Calculated properties

We ran SCAN on KI (Fm-3m) and found that its volume of the unit cell is 350.9 Å³ and its number of atoms in the cell is 8.
We ran WC on monoclinic Au5Bi (P2/m, monoclinic) and found that its volume of the conventional unit cell (Z = 1) is 113.2 Å³.